Calculated properties

1. ZnCaSrAs2 in #36, free carriers (electrons): HSE06+SOC highest power factor over relaxation time (with a coefficient of at least 100 microvolt per K, 900 K) 22 ×10¹⁰ W/(m K² s)
2. Sn3PbTe4 in #65, free carriers (electrons): r²SCAN+SOC (remark: The undoped crystal's own electrons and holes change the coefficient by 10 μV/K or more up to 10¹⁹ per cm³ at 300 K, up to 10¹⁹ at 600 K and up to 10²⁰ at 900 K, and the second set's often at heavier doping and lower temperature too. Those values, of which some even have their sign reversed, hang on the gap, and on giving electrons and holes the same relaxation time. r2SCAN usually makes a gap too narrow. HSE06 gives these bands a gap of 0.05 eV) highest power factor over relaxation time (300 K) 23 ×10¹⁰ W/(m K² s), highest power factor over relaxation time (600 K) 81 ×10¹⁰ W/(m K² s), highest power factor over relaxation time (900 K) 150 ×10¹⁰ W/(m K² s)
3. MgZnSi2P4 in I-4, electrons: r²SCAN+SOC highest power factor over relaxation time (with a coefficient of at least 100 microvolt per K, 300 K) 2.6 ×10¹⁰ W/(m K² s), highest power factor over relaxation time (with a coefficient of at least 100 microvolt per K, 600 K) 24 ×10¹⁰ W/(m K² s), highest power factor over relaxation time (with a coefficient of at least 100 microvolt per K, 900 K) 50 ×10¹⁰ W/(m K² s)
4. SnHgAg2SeS3 in #8, free carriers (electrons): r²SCAN+SOC (remark: The undoped crystal's own electrons and holes change the coefficient by 10 μV/K or more up to 10¹⁸ per cm³ at 600 K and up to 10¹⁹ at 900 K, and the second set's often at heavier doping and lower temperature too. Those values hang on the gap, and on giving electrons and holes the same relaxation time. r2SCAN usually makes a gap too narrow. HSE06 gives these bands a gap of 0.83 eV) highest power factor over relaxation time (300 K) 0.95 ×10¹⁰ W/(m K² s), highest power factor over relaxation time (600 K) 2.8 ×10¹⁰ W/(m K² s), highest power factor over relaxation time (900 K) 5.7 ×10¹⁰ W/(m K² s)
5. BrCl in #63, free carriers (electrons): r²SCAN+SOC highest power factor over relaxation time (300 K) 21 ×10¹⁰ W/(m K² s), highest power factor over relaxation time (600 K) 43 ×10¹⁰ W/(m K² s), highest power factor over relaxation time (900 K) 52 ×10¹⁰ W/(m K² s)
6. GaAgTeSe in #24, positive charge carriers (holes): HSE06+SOC highest power factor over relaxation time (300 K) 6.0 ×10¹⁰ W/(m K² s), highest power factor over relaxation time (600 K) 19 ×10¹⁰ W/(m K² s), highest power factor over relaxation time (900 K) 32 ×10¹⁰ W/(m K² s)
7. BiBaNa in #189, positive charge carriers (holes): HSE06+SOC highest power factor over relaxation time (300 K) 3.5 ×10¹⁰ W/(m K² s), highest power factor over relaxation time (600 K) 10 ×10¹⁰ W/(m K² s), highest power factor over relaxation time (900 K) 17 ×10¹⁰ W/(m K² s)
8. CuNa5O2S in #123, positive charge carriers (holes): HSE06+SOC highest power factor over relaxation time (300 K) 13 ×10¹⁰ W/(m K² s), highest power factor over relaxation time (600 K) 22 ×10¹⁰ W/(m K² s), highest power factor over relaxation time (900 K) 25 ×10¹⁰ W/(m K² s)